Within r²SCAN+rVV10, C8H12N2NiO4S2 [P21] is found to have a stiffness matrix element C44 of 9.5 GPa, a stiffness matrix element C55 of 7.9 GPa, a stiffness matrix element C66 of 7.0 GPa, a stiffness matrix element C15 of 4.7 GPa, a stiffness matrix element C25 of 3.6 GPa and a stiffness matrix element C35 of -1.0 GPa.